Q: What does DFT-PBE give for VO₂ (vanadium dioxide) in Pmc2₁ (remark: not the ground state; doubtful: the cell's symmetry or starting geometry may have kept it from a lower structure)?
A: The unit cell volume (12 atoms) is 132.0 Å³.

Task: estimate the r2SCAN+rVV10 result for Cm2AsSe in R-3m.
Answer: cell volume V (hexagonal axes) 304.8 Å³ and number of atoms in the cell 12

Q: What does DFT (r2SCAN) give for Al₂La₃O₇ in I4/mmm?
A: The conventional cell volume is 287.5 Å³ and the number of formula units Z is 2.

Task: estimate the r2SCAN+rVV10 result for NaNbO2F2 in P21/c.
Answer: cell volume V (Z = 4) 310.8 Å³